- β-NaFeO2-type cadmium germanium nitride, Al substituting for Ge (Al_Ge), in equilibrium with the phases into which the crystal would decompose: r2SCAN with HSE06 band edges (remark: further charges may be stable) defect formation energy at mid-gap 1.78 eV
- La2MgTiO6 (P21/c), Ti vacancy, in the growth that favours it most: r2SCAN with HSE06 band edges (remark: further charges may be stable) defect formation energy at mid-gap 2.34 eV
- Na3DyCl6 (#14), Na interstitial (Na_i), in the growth that favours it most: r2SCAN+rVV10 with HSE06 band edges (remark: further charges may be stable) defect formation energy at mid-gap -0.51 eV
- KNa2YSi6O15 (Imma), Ba on K's site, in the growth that favours it most: r2SCAN with HSE06 band edges (remark: further charges may be stable) defect formation energy at mid-gap -1.08 eV
- 4H-carborundum (#186), K substituting for C (K_C), site 2b at 1/3 2/3 0.44, in the growth that favours it most: r2SCAN with HSE06 band edges (remark: further charges may be stable) defect formation energy at mid-gap 11.52 eV
- MgZn3S4 (#121), N substituting for S (N_S), in the growth that favours it most: r2SCAN with HSE06 band edges (remark: further charges may be stable) defect formation energy at mid-gap 1.64 eV
- La3CuSiS7 (#173), P substituting for Si (P_Si), in the growth that favours it most: r2SCAN with HSE06 band edges defect formation energy at mid-gap -0.20 eV
- kesterite copper zinc tin selenide, Se vacancy (V_Se), in the growth that favours it most: r2SCAN with HSE06 band edges (remark: further charges may be stable) defect formation energy at mid-gap 1.38 eV
- Ti2RhIrAs2 (#6), Si substituting for As (Si_As), site 1b at 0.62 0.5 0.38, in the growth that favours it most: r2SCAN with HSE06 band edges defect formation energy at mid-gap -0.08 eV
- Pb2SmAl3O8 (#224), O vacancy (V_O), site 8e at 0.14 0.14 0.14, in the growth that favours it most: r2SCAN with HSE06 band edges (remark: The perfect crystal gains by a distortion that a defect or a carrier set off in another calculation, so it is probably unstable at 0 K, and these numbers are for the undistorted form) defect formation energy at mid-gap 1.37 eV
- 2H-moly disulfide (#194), Pd interstitial (Pd_i), in the growth that favours it most: r2SCAN+rVV10 with HSE06 band edges (remark: further charges may be stable) defect formation energy at mid-gap 1.20 eV
- CaZn(CO3)2 (#148), F substituting for O (F_O), in the growth that favours it most: r2SCAN with HSE06 band edges defect formation energy at mid-gap 2.12 eV